## Sb (space group R$\bar{3}$m)
PBE+D3(BJ) results
cell volume V (hexagonal axes): 86.04 Å³
number of atoms in the cell: 3

## IrPdCuAl (space group F-43m)
HISS results
cell volume V: 211.3 Å³
number of atoms in the cell: 16

## C$_{4}$Cl$_{4}$S$_{3}$ (space group P$\bar{1}$)
DFT-LDA results
cell volume V (Z = 2): 398.4 Å³

## In2MoO6 (space group Pbcn)
r2SCAN+rVV10 results
cell volume V (Z = 4): 431.3 Å³
volume per atom: 11.98 Å³